Computed values

Compound, Space group, Method, Result
C10H16O4, P-1, r2SCAN+rVV10, density of states effective mass for electrons 3.1 m_e; CB effective density of states at 300 K 1.4e+20 cm^-3; energy separation to the next conduction band 0.17 eV; hole eff. mass 6.7 m_e; hole DOS mass m_dh 8.6 m_e; N_V (300 K) 6.4e+20 cm^-3
Ta2Mn3Si, P6_3/mmc, r²SCAN, mean net atomic charge of Ta from Bader analysis 0.83 e; mean net atomic charge of Mn from Bader analysis -0.27 e; mean net atomic charge of Si from Bader analysis -0.84 e